DFT results

Compound & Symmetry & Method & Result \\
\hline
Ni$_{2}$(AsO$_{4}$)Cl & I4$_{1}$/amd, no. 141 & r²SCAN & conventional cell volume 425.6 Å³; number of formula units Z 4 \\
LaNiSb$_{2}$ & P4/nmm, no. 129 & GGA-PBEsol & conventional cell volume (8 atoms) 188.9 Å³; volume per atom 23.61 Å³ \\
W$_{2}$Co$_{3}$Ru$_{3}$ & Pm, no. 6 & r²SCAN & conventional cell volume 103.0 Å³; number of formula units Z 1 \\
ScTaC2 & R3m & SevenNet-0 (machine-learned potential) & conventional cell volume (hexagonal axes, 12 atoms) 146.7 Å³ \\
tribromofluoromethane (CBr$_{3}$F) & Pnma, no. 62 & r2SCAN+rVV10 & conventional cell volume (20 atoms) 505.0 Å³; volume per atom 25.25 Å³ \\
Fe$_{5}$SiB$_{2}$ & I4/mcm, no. 140 & GGA-PBE & conventional cell volume 312.3 Å³; number of atoms in the cell 32 \\
cubic cadmium titanium oxide & - & r²SCAN & conventional cell volume (5 atoms) 57.11 Å³; volume per atom 11.42 Å³ \\
CsZn4BO11P2 & P2_1/m & r²SCAN & conventional cell volume 558.6 Å³; number of atoms in the cell 38 \\